{"compound": "Bi4As2Se3", "space_group": "P-3m1", "method": "HSE06 with spin-orbit coupling", "HSE06+SOC band gap [eV]": 0.08, "signed inversion gap at the HSE06 level (positive if normal, negative if inverted) [eV]": -0.33}
{"compound": "Bi4CdSe7", "space_group": "P-3m1", "method": "HSE06 with spin-orbit coupling", "HSE06+SOC band gap [eV]": 0.04, "signed inversion gap at the HSE06 level (positive if normal, negative if inverted) [eV]": -0.04}